## Cd2B2O5 in P-1, triclinic
DFT-r2SCAN results
formation energy: -2.06 eV per atom

## Ce2LiBr8 in C2/m, monoclinic
r²SCAN+rVV10 results
field gradient Vzz (Li): 0.06 ×10²¹ V/m²
field gradient's asymmetry (Li): 0.53
quadrupole coupling size (Li): 0.055 MHz
highest NQR line (Li): 0.029 MHz

## SnNi2S3 in P-3m1, trigonal
DFT-HSE06 results
computed band gap: 0.11 eV

## SnFeMgF6 in C2, monoclinic
r²SCAN+U results
magnetisation: 0.37 T